| crystal | symmetry | system | functional | remark | result |
|---|---|---|---|---|---|
| PbRuTeO6 | P312 | -2% biaxial strain in the (0001) plane | HISS | - | volume 14 Å^3/atom |
| BaCaMnF7 | P2_1/c | - | r2SCAN+U | - | volume 14 Å^3/atom |
| alpha-GaN | - | B dopant on a Ga site paired with a Fe dopant on a Ga site | HSE | - | pair binding energy (B_Ga^{+1} + Fe_Ga^{0} -> (B_Ga-Fe_Ga)^{+1}, energy cost of separating the pair) 0.22 eV; pair binding energy (B_Ga^{0} + Fe_Ga^{0} -> (B_Ga-Fe_Ga)^{0}, energy cost of separating the pair) 0.03 eV; pair binding energy (B_Ga^{0} + Fe_Ga^{-1} -> (B_Ga-Fe_Ga)^{-1}, energy cost of separating the pair) 0.19 eV |
| ScZrN2 | P4/mmm | - | PET-OMAD-S (machine-learned potential) | - | lowest Γ-point phonon frequency excluding acoustic modes (imaginary reported as negative) 249.4 1/cm |
| alpha-HfW2O8 | - | Nb dopant on a Hf site | r2SCAN with HSE06 band edges | further charges may be stable | ZPL energy for hole capture by the 0 charge state 3.70 eV; reorganization energy for hole capture by the q = 0 defect 0.63 eV; mean phonon energy ħω for hole capture at q = 0 110 meV; lower bound on the Huang–Rhys factor S for hole capture in charge state 0 5.7; ΔEb (classical, nonradiative hole capture, q = 0) 3.74 eV; emission maximum assuming radiative hole capture by a center of charge 0 3.07 eV |
| CsNaPtF6 | P312 | - | r2SCAN shifted to the HSE06 gap + SOC | - | n∞ 1.47; ε_inf 2.18; index of refraction at 589 nm 1.49; double refraction at long wavelengths 0.003; birefringence at 589 nm 0.004; Abbe number Vd 54 |
| 4H-SiC covered by amorphous Y0.9Mg0.1O1.45 | - | - | dielectric-dependent PBE0 | a learned potential made the glass | calculated gate dielectric bandgap 5.525 eV |
| Ta6PtIn | Pm-3 | - | r²SCAN | - | Fermi-level density of states 1.32 per eV per atom |
| Zr2CuAu3 | P4mm | - | mBEEF | - | N(E) within ~0.2 eV of EF 0.514 states/eV per atom |
| ZnInGaSe4 | I-4 | - | r2SCAN+rVV10 and r2SCAN | signs depend on the cell's orientation | piezoelectric coefficient d14 5.1 pC/N; piezoelectric coefficient d15 0.8 pC/N; piezoelectric coefficient d31 -0.3 pC/N; piezoelectric coefficient d36 4.3 pC/N |
| BaSrIrO4 | Cmmm | - | SevenNet-l3i5 (machine-learned potential) | - | formation energy per atom -1.9 eV per atom |
| cubic NbO(100) grown on CaF2-type NiSi2(110) | - | - | r2SCAN+rVV10 | - | interfacial work of separation 3.22 J m⁻²; shortest interatomic distance across the interface 2.49 Å; contact potential difference V_CPD -1.74 eV |